DFT results

## Co2As2O5 (P-1)
HSE06 results
sizes of the largest moments within atomic spheres (Co): 2.62 μB

## tetragonal CdZnTe<sub>2</sub> (100) [zincblende (110)] on an orthorhombic Sc<sub>2</sub>S<sub>3</sub> (001) substrate
r2SCAN+rVV10 results
work of separation: 0.36 J/m²
shortest distance across: 2.60 Å
interface dipole: 0.13 eV

## Al2 Rh1 (I4/mmm, No. 139)
r2SCAN results
field gradient Vzz (Rh): -3.73 ×10²¹ V/m²
field gradient's asymmetry (Rh): 0.00
field gradient Vzz (Al): -1.13 ×10²¹ V/m²
field gradient's asymmetry (Al): 0.00
quadrupole coupling size (Al): 3.99 MHz
highest NQR line (Al): 1.20 MHz

## monoclinic ZrO<sub>2</sub>, hole carriers
HSE06 with spin–orbit coupling results
Seebeck coefficient at 900 K (doping 1e+18 per cm³): 786 μV/K
Seebeck coefficient at 900 K (doping 1e+19 per cm³): 587 μV/K
Seebeck coefficient at 900 K (doping 1e+20 per cm³): 389 μV/K
Seebeck coefficient at 900 K (doping 1e+21 per cm³): 192 μV/K